Calculated properties

According to GGA-PBEsol, rhombohedral InGaN2 (R3m) has a unit cell volume (hexagonal axes) of 321.6 Å³ and a number of formula units Z of 6.